| formula | symmetry | case | method | W_adh with Ag(111) (DFT, r²SCAN) [J m⁻²] |
|---|---|---|---|---|
| Zn2GaO2N | Cmc2_1 | partner: Ag(111), face: (0 1 0) | r²SCAN | 0.96 |